Simulation summary

Ta3Ir4Al (space group P4/mmm) by r2SCAN -> V_zz(Al) -0.16 ×10²¹ V/m², EFG asymmetry parameter η at the Al site 0.00, abs(C_Q) for Al 0.584 MHz, highest Al NQR frequency 0.175 MHz